Calculated properties

At the DFT-r2SCAN level, Li$_3$Mn$_2$N$_6$YZr$_2$ [P3m1, No. 156] shows an atomic volume of 11.4 Å3/atom.
At the DFT-HSE06 level, RhPt$_5$ intermetallic [P4/mmm, No. 123] (remark: doubtful: it includes the strain energy of another functional's geometry) shows a ΔH$_f$ of 0.00 eV per atom.